Simulation summary

[r²SCAN] Al2Se3 (aluminium selenide) (R3): unit-cell volume (hexagonal axes, Z = 6) = 750.1 Å³
[r²SCAN] NaCa2AlSe4 (Pmn2_1): unit-cell volume = 407.4 Å³, number of formula units Z = 2
[r²SCAN] Lu3Ir2Ge3 (Cmcm): unit-cell volume = 609.3 Å³, number of atoms in the cell = 32, volume per atom = 19.04 Å³
[B3LYP] CuMg2GaS4 (Pmn2_1): unit-cell volume (Z = 2) = 345.3 Å³, volume per atom = 21.58 Å³
[r²SCAN] TiMoAl2 (P4/mmm): unit-cell volume (Z = 1) = 61.52 Å³
[PBEsol+D3(BJ)] GaAs (gallium(III) arsenide): unit-cell volume (8 atoms) = 179.1 Å³, volume per atom = 22.38 Å³
[B3LYP] C15 ZrMo2 (Fd-3m): unit-cell volume = 445.7 Å³, number of atoms in the cell = 24
[WC] LuAuF6 (R-3) (remark: doubtful: it relaxed to a cell whose proportions differ from the given one's by over 8%): unit-cell volume (hexagonal axes, Z = 3) = 370.6 Å³
[r²SCAN] LaTa2O6 (P4/mmm): unit-cell volume = 125.3 Å³, number of formula units Z = 1, volume per atom = 13.92 Å³
[HSE06] Li2Pt (P6/mmm): unit-cell volume = 40.20 Å³, number of formula units Z = 1
[HSE06] Cd3SnSeTe3 (R3m): unit-cell volume (hexagonal axes) = 860.4 Å³, number of atoms in the cell = 24, volume per atom = 35.85 Å³
[PET-OMat-S (machine-learned potential)] monoclinic CoGe (C2/m): unit-cell volume = 214.3 Å³, number of atoms in the cell = 16
[HISS] Rb2Si3Te5 (C2/m): unit-cell volume (20 atoms) = 697.0 Å³
[r²SCAN] Hf3ZrFe4 (P4/mmm): unit-cell volume (8 atoms) = 122.9 Å³
[r²SCAN] Pt6GeSi (I-42m): unit-cell volume (16 atoms) = 240.3 Å³
[SevenNet-l3i5 (machine-learned potential)] CsCl-type CaPd (Pm-3m): unit-cell volume = 44.06 Å³, number of formula units Z = 1
[r²SCAN+rVV10] BaN2 (barium pernitride) (I4/mmm): unit-cell volume (6 atoms) = 110.0 Å³, volume per atom = 18.34 Å³
[optPBE-vdW] Cd4SSe3 (Pmn2_1): unit-cell volume = 466.7 Å³, number of formula units Z = 2
[r²SCAN] Ca2Cu4Ga3 (Cmce): unit-cell volume (Z = 4) = 608.8 Å³
[LDA] Rh2CuAl3 (P4/mmm): unit-cell volume (6 atoms) = 76.78 Å³
[r²SCAN+D3(BJ)-ATM] In2AlNAs2 (P3m1): unit-cell volume (6 atoms) = 130.7 Å³
[r²SCAN+U] SrMn(CO3)2 (R-3): unit-cell volume (hexagonal axes, Z = 3) = 364.2 Å³, volume per atom = 12.14 Å³
[PET-OMAD-S (machine-learned potential)] YInN2 (P2_1/m): unit-cell volume = 215.7 Å³, number of atoms in the cell = 16
[r²SCAN+U+rVV10] MnBr2 (manganese bromide) (P-3m1): unit-cell volume = 80.61 Å³, number of atoms in the cell = 3, volume per atom = 26.87 Å³